Simulation summary

trigonal InRh<sub>2</sub>Te<sub>3</sub> (indium rhodium telluride) (space group P-3m1, trigonal)
functional: DFT-HSE06
computed E<sub>g</sub>: 0.00 eV